Simulation summary

| compound | symmetry | functional | result |
|---|---|---|---|
| ZnTaO3 | P-1 | r²SCAN | C45 -10.5 GPa; C46 2.3 GPa; C56 -1.5 GPa |
| V2Co4Ni3 | C2/m | r²SCAN | C44 149 GPa; C55 79.1 GPa; C66 152 GPa; C15 54.3 GPa; C25 -5.2 GPa; C35 -44.9 GPa |
| C2H8Cl2MnN4O2 | Iba2, No. 45 | r2SCAN+rVV10 and HSE06 | C44 6.5 GPa; C55 4.5 GPa; C66 18.6 GPa |
| Zr6As2N | C2/m, No. 12 | r²SCAN | C44 89.2 GPa; C55 75.3 GPa; C66 93.0 GPa; C15 7.3 GPa; C25 0.1 GPa; C35 -5.1 GPa |
| Sc5Si6 | Cmmm, No. 65 | r²SCAN | C44 57.5 GPa; C55 103 GPa; C66 47.9 GPa |
| Ba2Cu5F14 | C2/c | r²SCAN | C44 24.2 GPa; C55 16.8 GPa; C66 8.6 GPa; C15 -5.0 GPa; C25 -4.7 GPa; C35 3.7 GPa |
| β-LiUO2(AsO4) | P-1, No. 2 | r²SCAN | C45 -5.0 GPa; C46 -0.1 GPa; C56 -1.7 GPa |
| Y2Pd2Si3 | Cmcm, No. 63 | r²SCAN | C11 198 GPa; C12 72.0 GPa; C13 81.1 GPa; C22 239 GPa; C23 72.8 GPa; C33 239 GPa |